DFT results

ScNbO4 [C2/c]
functional: optPBE-vdW
mean electron mass: 1.51 electron masses